{"formula": "Am2BeO7Si2", "sg": "P-42_1m", "xc": "r2SCAN meta-GGA", "formation energy [eV/atom]": -3.03}
{"formula": "AsP2Se6Tl", "sg": "P2_1", "xc": "TASK", "mean electron effective mass [m_e]": 0.68}
{"formula": "LaCeH2Br4", "sg": "P-6m2", "xc": "r2SCAN+rVV10", "energy above hull [meV/atom]": 1, "cohesive energy [eV/atom]": 4.18, "density [g/cm³]": 4.99}
{"formula": "La5Pb3S", "sg": "P63/mcm", "case": "neutral S vacancy, 36-atom cell", "xc": "r2SCAN meta-GGA", "mean outward shift of the defect site's first shell of neighbours [Å]": -0.002, "largest shift of a host atom [Å]": 0.060}
{"formula": "AsSc2Se", "sg": "P4/mmm", "xc": "r2SCAN meta-GGA", "remark": "metallic, and in good metals electrons carry most of the heat", "electronic thermal conductivity by Wiedemann Franz at 300 K [W/(m K)]": 36, "bulk over shear modulus": 1.51, "longitudinal sound speed [km/s]": 5.89, "transverse sound speed [km/s]": 3.49, "mean sound speed [km/s]": 3.87, "Debye temperature [K]": 422, "minimum lattice thermal conductivity [W/(m K)]": 0.96}
{"formula": "Cd2O3Zn", "sg": "Imm2", "xc": "r2SCAN + SOC", "remark": "The undoped crystal's own electrons and holes change the coefficient by 10 μV/K or more up to 10¹⁸ per cm³ at 300 K, up to 10²⁰ at 600 K and up to 10²⁰ at 900 K, and the second set's often at heavier doping and lower temperature too. Those values, of which some even have their sign reversed, hang on the gap, and on giving electrons and holes the same relaxation time. r2SCAN usually makes a gap too narrow. HSE06 gives these bands a gap of 1.25 eV", "undoped Seebeck coefficient with scattering by density of states (300 K) [μV/K]": -274, "undoped Seebeck coefficient with scattering by density of states (600 K) [μV/K]": -118, "undoped Seebeck coefficient with scattering by density of states (900 K) [μV/K]": -80}
{"formula": "LaRh3GeB", "sg": "Cmcm", "xc": "r2SCAN meta-GGA", "field gradient Vzz (La) [×10²¹ V/m²]": 3.53, "field gradient's asymmetry (La)": 0.14, "quadrupole coupling size (La) [MHz]": 17.6, "highest NQR line (La) [MHz]": 3.76, "field gradient Vzz (Ge) [×10²¹ V/m²]": -11.0, "field gradient's asymmetry (Ge)": 0.13}
{"formula": "BaPb2O2S", "sg": "P21/m", "xc": "r2SCAN+rVV10", "electron mass (at 12° from [10−1]) [m_e]": 0.43, "electron mass (along b) [m_e]": 0.47, "electron mass (at 12° from [101]) [m_e]": 2.3}